Calculated properties

chalcopyrite MgSiP$_{2}$ by a fit to the RPA's screening (on r2SCAN's bands) => range-separation parameter 1.20 Å⁻¹
ZnAu$_{3}$O$_{4}$ (R$\bar{3}$m) by a fit to the RPA's screening (on r2SCAN's bands) => range-separation parameter 1.26 Å⁻¹
Ga$_{4}$AsP$_{3}$ (P$\bar{4}$3m) by a fit to the RPA's screening (on r2SCAN's bands) => range-separation parameter 1.23 Å⁻¹
LiNbO2 (P63/mmc) by a fit to the RPA's screening (on r2SCAN's bands) => range-separation parameter 1.43 Å⁻¹